Simulation summary

[PBEsol+DMFT] Cr2Ta (space group Fd-3m): Sommerfeld constant = 8.856 mJ/(mol K²)
[r2SCAN meta-GGA] GaY2CaN (space group P4/mmm): E_hull = 42 meV per atom, E_coh per atom = 4.64 eV atom⁻¹, Fermi-level density of states = 0.08 per eV per atom, bare electronic specific heat coefficient γ = 0.90 mJ/(mol K²), ρ = 4.65 g/cm^3